compound  space group  case  theory  result
Nb5O15Sr4  C2/m  -  r2SCAN+rVV10  smallest principal value of ħω_p 3.70 eV; ωp,mid/ωp,max (principal values) 0.99; planar-surface αs 46 %; daylight transmittance at a film thickness of 10 nm 98 %; plasmonic quality factor −ε1/ε2 at 633 nm 0.00; power reflection coefficient at 633 nm 22 %
La3N7Th4  R3  -  DFT-r2SCAN  smallest principal value of ħω_p 4.47 eV; ωp,mid/ωp,max (principal values) 1; planar-surface αs 45 %; daylight transmittance at a film thickness of 10 nm 88 %; plasmonic quality factor −ε1/ε2 at 633 nm 0.15; power reflection coefficient at 633 nm 22 %
orthorhombic CaMoO3  -  -  DFT-r2SCAN  smallest principal value of ħω_p 0.57 eV; ωp,mid/ωp,max (principal values) 0.16; planar-surface αs 60 %; daylight transmittance at a film thickness of 10 nm 68 %; plasmonic quality factor −ε1/ε2 at 633 nm 0.00; power reflection coefficient at 633 nm 41 %
PS2Sc3  Immm  -  DFT-r2SCAN  smallest principal value of ħω_p 4.37 eV; ωp,mid/ωp,max (principal values) 0.91; planar-surface αs 46 %; daylight transmittance at a film thickness of 10 nm 76 %; plasmonic quality factor −ε1/ε2 at 633 nm 0.00; power reflection coefficient at 633 nm 20 %
As2Cs4GaK3  C2/m  wavelength: 555, thickness: 200  DFT-r2SCAN  smallest principal value of ħω_p 0.29 eV; ωp,mid/ωp,max (principal values) 0.99; photon-energy span of the optically clear window above the lowest-lying plasmon mode 0.70 eV; power reflection coefficient at 555 nm 8 %; plasmonic quality factor −ε1/ε2 at 555 nm 0.00; lightness L* 34